First-principles data

crystal  symmetry  theory  result
AgAu2  Cmcm, #63  r²SCAN  states at Fermi level with spin-orbit coupling 0.26 per eV per atom
Co3RhPt4  Pmma, #51  r²SCAN  states at Fermi level with spin-orbit coupling 0.81 per eV per atom; cohesive energy with spin-orbit coupling 5.06 eV/atom
Mg2Rh5PtB2  P4/mbm, #127  r²SCAN  states at Fermi level with spin-orbit coupling 0.69 per eV per atom; cohesive energy with spin-orbit coupling 5.21 eV/atom
Y3Pt7Ge2  Cmmm  r²SCAN  states at Fermi level with spin-orbit coupling 0.37 per eV per atom